DFT results

When Br6MoRbTl (P-31c, trigonal) is calculated with r2SCAN+U+rVV10, the hole mass (in the ab plane) is 12 m_e and the hole mass (along c) is 31 m_e.